Calculated properties

1. Ga2S3 (Imm2): r²SCAN density 3.56 g/cm³, energy above competing phases -29 meV/atom; vs observed: Ga2S3 (hexagonal): density 3.7 g/cm³
2. amorphous (SiO<sub>2</sub>)<sub>0.71</sub>(Ta<sub>2</sub>O<sub>5</sub>)<sub>0.29</sub>: a learned potential density 4.301 g/cm³, number density 63.04 atoms/nm³, mean coordination of the cations 4.545
3. CuGaS<sub>2</sub> (Pna2<sub>1</sub>, No. 33): r²SCAN density 4.40 g/cm³, energy above competing phases 7 meV/atom, cohesive energy 3.87 eV/atom; vs observed: CuGaS2 (gallite, I-42d): density 4.35 g/cm³ (calculated from X-ray cell)
4. CaO<sub>6</sub>Zn<sub>5</sub> (C222, No. 21): r²SCAN density 5.099 g/cm³, mean distance to the nearest neighbour 1.996 Å, lattice constant a 4.675 Å, lattice constant b 13.82 Å, lattice constant c 4.665 Å, mean distance from the Ca site to its 4 nearest neighbours 2.197 Å